Calculated properties

| compound | symmetry | case | theory | result | measured |
|---|---|---|---|---|---|
| TaS3 | C2/m | - | r²SCAN+rVV10 | energy above the convex hull 0.0 meV per atom; cohesive energy (E_coh) 5.36 eV atom⁻¹; total density of states (TDOS) at EF 0.10 per eV per atom; bare electronic specific heat coefficient γ 0.96 mJ/(mol K²); calculated density 5.86 g/cm^3; formation energy per atom including spin-orbit coupling -0.957 eV atom⁻¹ | TaS3 (monoclinic, P21/m): density = 6.2 g/cm³ (X-ray diffraction) |
| MnTa2 | I4/mmm, No. 139 | - | r2SCAN meta-GGA | energy above the convex hull 18 meV per atom; cohesive energy (E_coh) 6.45 eV atom⁻¹; total density of states (TDOS) at EF 0.35 per eV per atom; bare electronic specific heat coefficient γ 2.49 mJ/(mol K²); calculated density 14.89 g/cm^3; formation energy per atom including spin-orbit coupling -0.086 eV atom⁻¹ | - |
| ZnNi6Mn | P-6m2, No. 187 | - | r2SCAN meta-GGA | energy above the convex hull 41 meV per atom; cohesive energy (E_coh) 4.20 eV atom⁻¹; total density of states (TDOS) at EF 0.61 per eV per atom; bare electronic specific heat coefficient γ 11.60 mJ/(mol K²); calculated density 8.80 g/cm^3 | - |
| B19 PtMo | - | - | PBEsol+DMFT | electronic specific heat coefficient 3.800 mJ/(mol K²) | - |
| Sr4P2Se | Fd-3m, No. 227 | - | r²SCAN+rVV10 | heat capacity Cv at 50 K 67.9 J/(mol K); heat capacity Cv at 100 K 123.9 J/(mol K); heat capacity Cv at 200 K 158.2 J/(mol K); heat capacity Cv at 298 K 166.6 J/(mol K); heat capacity Cv at 600 K 172.9 J/(mol K); heat capacity Cv at 1000 K 173.6 J/(mol K) | - |
| RaSrGe | Pnma | - | r²SCAN, harmonic | upper edge divided by lower edge of the lowest-frequency gap in the r2SCAN phonon spectrum (set to 1 without a gap) 1; zero-point energy EZP from r2SCAN phonons 15.6 meV per atom; r2SCAN phonon entropy Sph(298 K) 151.5 J/(mol K) | - |
| AlInZnTe4 | I-4, No. 82 | - | first-order quasi-harmonic phonons in HSE06 (with r²SCAN's k-mesh correction) | Reuss bound on the bulk modulus at 300 K calculated with the HSE06 hybrid functional 27.9 GPa; HSE06 direction-averaged linear CTE at 300 K 9.0 ppm/°C; mode-averaged Gruneisen parameter ⟨γ⟩ from HSE06 at T = 300 K 0.65; constant-pressure heat capacity Cp at 300 K (HSE06) 167.3 J/(mol K); rate of pressure rise with temperature at constant volume (HSE06, 300 K) 0.77 MPa/K; mean atomic volume at 300 K from the HSE06 hybrid functional with lattice vibrations included 33.23 A^3/atom | - |
| AuCu12Pt3 | P4/mmm, No. 123 | - | r2SCAN meta-GGA | energy above the convex hull 0.0 meV per atom; cohesive energy (E_coh) 4.34 eV atom⁻¹; total density of states (TDOS) at EF 0.29 per eV per atom; bare electronic specific heat coefficient γ 11.0 mJ/(mol K²); calculated density 12.7 g/cm^3; formation energy per atom including spin-orbit coupling -0.130 eV atom⁻¹ | - |
| Ga4Cr | Im-3m, No. 229 | - | r2SCAN meta-GGA | energy above the convex hull 0.0 meV per atom; cohesive energy (E_coh) 3.07 eV atom⁻¹; total density of states (TDOS) at EF 0.08 per eV per atom; bare electronic specific heat coefficient γ 0.90 mJ/(mol K²); calculated density 6.26 g/cm^3 | - |
| IrSn2 | Cmce | - | r2SCAN meta-GGA | energy above the convex hull 26 meV per atom; cohesive energy (E_coh) 4.82 eV atom⁻¹; total density of states (TDOS) at EF 0.28 per eV per atom; bare electronic specific heat coefficient γ 1.98 mJ/(mol K²); calculated density 11.54 g/cm^3; formation energy per atom including spin-orbit coupling -0.253 eV atom⁻¹ | - |
| Rh6In2C | Fm-3m | - | r2SCAN meta-GGA | energy above the convex hull 0.0 meV per atom; cohesive energy (E_coh) 5.27 eV atom⁻¹; total density of states (TDOS) at EF 0.71 per eV per atom; bare electronic specific heat coefficient γ 15.12 mJ/(mol K²); calculated density 11.2 g/cm^3 | - |
| Sr3In2As4 | Pnnm | - | r²SCAN+rVV10 | vibrational entropy at 50 K 48.6 J/(mol K); vibrational entropy at 100 K 140.4 J/(mol K); vibrational entropy at 200 K 273.6 J/(mol K); vibrational entropy at 298 K 358.2 J/(mol K); vibrational entropy at 600 K 512.1 J/(mol K); vibrational entropy at 1000 K 626.4 J/(mol K) | - |
| RuCoCu2 | P4/mmm | (110) surface, 7.1 Å film | PBEsol+DMFT | electronic specific heat coefficient 54.48 mJ/(mol K²) | - |
| Ni2CoTa | Amm2, No. 38 | - | r²SCAN+DMFT at 600 K with a fixed double counting | relative DMFT spectral weight of the magnetic ions at the poorer gap edge (taken as 0 for no gap or a gap set by a wide band) 0.00 %; electronic heat capacity coefficient by DMFT 3.48 mJ/(mol K²) | - |
| LaMg2Zn4 | I4/mmm | - | r2SCAN meta-GGA | energy above the convex hull 36 meV per atom; cohesive energy (E_coh) 2.14 eV atom⁻¹; total density of states (TDOS) at EF 0.38 per eV per atom; bare electronic specific heat coefficient γ 6.16 mJ/(mol K²); calculated density 5.50 g/cm^3 | - |
| PbTcO3 | Fd-3m | - | r2SCAN meta-GGA | heat capacity Cv at 50 K 25.5 J/(mol K); heat capacity Cv at 100 K 48.5 J/(mol K); heat capacity Cv at 200 K 83.5 J/(mol K); heat capacity Cv at 298 K 101.0 J/(mol K); heat capacity Cv at 600 K 117.5 J/(mol K); heat capacity Cv at 1000 K 122.0 J/(mol K) | - |